CsCuSe4 [#19]; r2SCAN+rVV10; cell volume 687.1 Å³; number of atoms in the cell 24
Nb2WO5I6 [C2]; r2SCAN+D4; cell volume (Z = 2) 758.8 Å³
Ni2TiAl [Fm-3m]; PBE0; cell volume (16 atoms) 199.5 Å³; volume per atom 12.47 Å³
SrCaAg [#63]; DFT (r2SCAN); cell volume (Z = 4) 411.0 Å³